Computed values

Within rVV10, YFCl2 in P63/mmc, No. 194 is found to have a unit cell volume (Z = 2) of 170.7 Å³. Within r²SCAN, K2CaZnF6 in Fm-3m is found to have a unit cell volume of 602.8 Å³ and a number of formula units Z of 4. Within SevenNet-l3i5 (machine-learned potential), calcium manganese oxide (Ca3MnO4) in P4/mmm, No. 123 (remark: not the ground state) is found to have a cell volume V of 107.9 Å³ and a number of atoms in the cell of 8. calcium lead fluoride (CaPbF4) in P4/nmm, No. 129 was studied in SevenNet-0+D3(BJ) (machine-learned potential), where its unit cell volume (12 atoms) equals 187.7 Å³.